- lakargiite (CaZrO3): AMSET without the carriers' screening of phonons (r2SCAN's bands fitted to HSE06's, with spin-orbit coupling) AMSET thermopower at 900 K for 10¹⁹ cm⁻³ hole doping 694 μV/K, inverse hole lifetime due to polar phonons in the impurity-free crystal at 900 K 1119.7 per ps, fraction of hole scattering due to polar phonons in the pure crystal at 900 K 92 %, AMSET p-type PF_best/PF_worst at 900 K and the optimal doping for the best axis 1.6